Compound  Space group  System  Theory  Result  experiment
Ga2CrS4  P-1  -  r2SCAN+rVV10  constant-volume heat capacity at 50 K 37.1 J/(mol K); constant-volume heat capacity at 100 K 86.1 J/(mol K); constant-volume heat capacity at 200 K 138.6 J/(mol K); constant-volume heat capacity at 298 K 156.1 J/(mol K); constant-volume heat capacity at 600 K 169.4 J/(mol K); constant-volume heat capacity at 1000 K 172.9 J/(mol K)  -
YCoCuGe₂  I4̄m2  -  r2SCAN  E_hull 25 meV per atom; atomisation energy per atom 4.63 eV/atom; electronic density of states at the Fermi level N(EF) 0.30 per eV per atom; bare Sommerfeld coefficient 3.55 mJ/(mol K²); crystal density 7.22 g/cc  -
Sr₂Cu₂CoO₇  P1  -  r2SCAN+U  E_hull 218 meV per atom; electronic density of states at the Fermi level N(EF) 0.29 per eV per atom; bare Sommerfeld coefficient 8.2 mJ/(mol K²); crystal density 5.19 g/cc  -
CoB (cobalt monoboride)  Cmcm  -  PBEsol+DMFT  coefficient of the T-linear term in the electronic heat capacity 1.960 mJ/(mol K²)  CoB (Pnma): Sommerfeld coefficient 0.66 mJ/(mol K²)
HfPt2Ag  I4/mmm  -  r2SCAN  E_hull 62 meV per atom; atomisation energy per atom 5.97 eV/atom; electronic density of states at the Fermi level N(EF) 0.32 per eV per atom; bare Sommerfeld coefficient 3.00 mJ/(mol K²); crystal density 16.95 g/cc; formation enthalpy with spin-orbit coupling -0.800 eV/atom  -
Mg₃Au  P3̄c1  -  r2SCAN  E_hull 0.0 meV per atom; atomisation energy per atom 2.57 eV/atom; electronic density of states at the Fermi level N(EF) 0.28 per eV per atom; bare Sommerfeld coefficient 2.64 mJ/(mol K²); crystal density 5.63 g/cc; formation enthalpy with spin-orbit coupling -0.455 eV/atom  -
KAl₂Br₇  P2₁/c  -  r2SCAN+rVV10  constant-volume heat capacity at 50 K 129 J/(mol K); constant-volume heat capacity at 100 K 179 J/(mol K); constant-volume heat capacity at 200 K 218 J/(mol K); constant-volume heat capacity at 298 K 233 J/(mol K); constant-volume heat capacity at 600 K 245 J/(mol K); constant-volume heat capacity at 1000 K 248 J/(mol K)  -
Ag₇Sn  Fm3̄m  -  r2SCAN  E_hull 12 meV per atom; atomisation energy per atom 2.91 eV/atom; electronic density of states at the Fermi level N(EF) 0.21 per eV per atom; bare Sommerfeld coefficient 3.92 mJ/(mol K²); crystal density 10.09 g/cc; formation enthalpy with spin-orbit coupling 0.013 eV/atom  -
Ti2PbC  P63/mmc  -  r2SCAN+rVV10, harmonic, at constant volume  r2SCAN harmonic phonon heat capacity at 298 K 82.4 J/(mol K)  -
VPt₂S₆  P3̄m1  -  PBEsol+DMFT  coefficient of the T-linear term in the electronic heat capacity 37.017 mJ/(mol K²)  -
V2Sn3S10  C2/m  sheet, 1 layer  PBEsol+DMFT  coefficient of the T-linear term in the electronic heat capacity 63.09 mJ/(mol K²)  -
WC-type ruthenium monoboride (RuB)  -  -  PBEsol+DMFT  coefficient of the T-linear term in the electronic heat capacity 1.382 mJ/(mol K²)  -